Calculated properties

HSE06 hybrid DFT run on NbW2Mo4 [Fmmm] finished: density of states within about 0.2 eV of the Fermi level = 0.373 states/eV per atom
DFT (PBEsol) run on HfPd2Mg [P63/mmc] finished: density of states within about 0.2 eV of the Fermi level = 0.594 states/eV per atom, shear modulus (Hill average) = 42.05 GPa, Young's modulus (Hill average) = 114.5 GPa, elastic constant C11 = 195.4 GPa, elastic constant C12 = 100.4 GPa, elastic constant C13 = 104.4 GPa
SG4 run on Ba2PtNi3 [R-3m] finished: density of states within about 0.2 eV of the Fermi level = 0.499 states/eV per atom
r2SCAN meta-GGA run on Ti2AlN MAX phase finished: density of states within about 0.2 eV of the Fermi level = 0.452 states/eV per atom